Calculated properties

glassy 49.3In2O3·29.9SnO2·20.9MgO was studied in r²SCAN with HSE06's shift (remark: a learned potential made the glass), where its n at 633 nm equals 2.095.

glassy Si22C40H38 (at.%, density 1.772 g/cm³) was studied in r²SCAN with HSE06's shift (remark: a learned potential made the glass; this method failed a lab check: refractive index), where its n at 633 nm equals 2.047.